First-principles data

According to PBE, pyrite-type PdSb$_2$ (on the lattice of AuSb2) has a density of states within about 0.4 eV of the Fermi energy of 0.459 states/eV per atom.